Ti2FeIr2CoAl2 (space group P-4m2) | PBEsol+DMFT | electronic specific heat coefficient Cel/T: 19.256 mJ/(mol K²)
cubic ZrZnNi4 (space group F-43m), at 2.5 GPa | PBEsol+DMFT | electronic specific heat coefficient Cel/T: 10.320 mJ/(mol K²)
orthorhombic MgPt2Ni (space group Cmmm) | PBEsol+DMFT | electronic specific heat coefficient Cel/T: 16.364 mJ/(mol K²)
CoNi3Cu3 (space group Imm2) | PBEsol+DMFT | electronic specific heat coefficient Cel/T: 95.48 mJ/(mol K²)
La2VWN4 (space group Pmma), 2 + 2 superlattice | PBEsol+DMFT | electronic specific heat coefficient Cel/T: 11.240 mJ/(mol K²)
orthorhombic Ru2PtAl3 (space group Cmmm) | PBEsol+DMFT | electronic specific heat coefficient Cel/T: 3.186 mJ/(mol K²)
YTi2Ir2 (space group Fmmm) | PBEsol+DMFT | electronic specific heat coefficient Cel/T: 12.960 mJ/(mol K²)
tetragonal Mg2Hf2Ti (space group I4/mmm) | PBEsol+DMFT | electronic specific heat coefficient Cel/T: 8.700 mJ/(mol K²)
MoP2 (space group Cmc21), at 6 GPa | PBEsol+DMFT | electronic specific heat coefficient Cel/T: 1.377 mJ/(mol K²)
tetragonal Y6Co4AgAu (space group I4/mmm) | PBEsol+DMFT | electronic specific heat coefficient Cel/T: 34.99 mJ/(mol K²)
rhombohedral Ni3Ge2 (space group R-3m) | PBEsol+DMFT | electronic specific heat coefficient Cel/T: 8.765 mJ/(mol K²)
Ti3RhPt2 (space group P4/mmm) | PBEsol+DMFT | electronic specific heat coefficient Cel/T: 20.502 mJ/(mol K²)
hexagonal La3Co3Bi (space group P63/m), (0001) facet, 6.3 Å thick layer | PBEsol+DMFT | electronic specific heat coefficient Cel/T: 24.115 mJ/(mol K²)
monoclinic ordered Zr0.5Ti0.5Ge0.5Si1.5 (space group C2) | PBEsol+DMFT | electronic specific heat coefficient Cel/T: 2.721 mJ/(mol K²)
Hf2VS4Se2 (space group C2/m), sheet, 1 layer | PBEsol+DMFT | electronic specific heat coefficient Cel/T: 40.707 mJ/(mol K²)
orthorhombic TaNiSi2 (space group Cmcm) | PBEsol+DMFT | electronic specific heat coefficient Cel/T: 4.720 mJ/(mol K²)
MnMoP2 (space group P63/mmc), (11-20) surface, 8.0 Å film | PBEsol+DMFT | electronic specific heat coefficient Cel/T: 22.136 mJ/(mol K²)
tetragonal ordered Mo0.5W1.5Ta (space group P4/mmm) | PBEsol+DMFT | electronic specific heat coefficient Cel/T: 2.871 mJ/(mol K²)
tetragonal BaRu2SiP (space group I4mm) | PBEsol+DMFT | electronic specific heat coefficient Cel/T: 5.175 mJ/(mol K²)
trigonal ordered W0.5Mo0.5SiC2 (space group P3m1), -1% axial strain in the [0001] direction | PBEsol+DMFT | electronic specific heat coefficient Cel/T: 5.020 mJ/(mol K²)
trigonal ordered Hf0.75Ti0.25As (space group P3m1), (11-20) facet, 3.7 Å thick layer | PBEsol+DMFT | electronic specific heat coefficient Cel/T: 3.014 mJ/(mol K²)
monoclinic HfTaVC2 (space group C2) | PBEsol+DMFT | electronic specific heat coefficient Cel/T: 3.965 mJ/(mol K²)
tetragonal Ti3Ag4 (space group I4/mmm) | PBEsol+DMFT | electronic specific heat coefficient Cel/T: 22.176 mJ/(mol K²)
tetragonal MoAl (space group P4/nmm) | PBEsol+DMFT | electronic specific heat coefficient Cel/T: 2.392 mJ/(mol K²)
orthorhombic Ca2Pt2CoNiP4 (space group C222) | PBEsol+DMFT | electronic specific heat coefficient Cel/T: 34.22 mJ/(mol K²)
cubic Co2ZnSn (space group Fm-3m), ε_biax = +1.6% in the (110) plane | PBEsol+DMFT | electronic specific heat coefficient Cel/T: 14.680 mJ/(mol K²)
Ru2PtNi (space group Pmmm) | PBEsol+DMFT | electronic specific heat coefficient Cel/T: 17.236 mJ/(mol K²)
B2 CoGa (space group Pm-3m), +2% uniaxial strain along [001] | PBEsol+DMFT | electronic specific heat coefficient Cel/T: 4.818 mJ/(mol K²)
trigonal HfV3Si2C2 (space group P3m1) | PBEsol+DMFT | electronic specific heat coefficient Cel/T: 14.888 mJ/(mol K²)
orthorhombic CrV2CN2 (space group Fmmm), ε_biax = -0.5% in the (001) plane | PBEsol+DMFT | electronic specific heat coefficient Cel/T: 19.638 mJ/(mol K²)
TaNi3 (space group Pmmn) | PBEsol+DMFT | electronic specific heat coefficient Cel/T: 6.580 mJ/(mol K²)
monoclinic VSCl (space group C2/m), -0.8% axial strain in the [010] direction | PBEsol+DMFT | electronic specific heat coefficient Cel/T: 12.219 mJ/(mol K²)